First-principles data

r2SCAN+U predicts that K4AgNp3O12 in Im-3m has a zz component of the K electric-field-gradient tensor in its principal axis system of 0.18 ×10²¹ V/m², a η_Q(K) of 0.00, an absolute value of eQV_zz/h at the potassium nucleus of 0.267 MHz, a highest NQR transition frequency for K of 0.133 MHz and a zz component of the Ag electric-field-gradient tensor in its principal axis system of 0.00 ×10²¹ V/m².